First-principles data

Compound & Symmetry & Method & Cell volume V (6 atoms) [Å³] & Volume per atom [Å³] \\
\hline
LiBaBi & P4/nmm & SevenNet-l3i5 (machine-learned potential) & 202.1 & 33.68 \\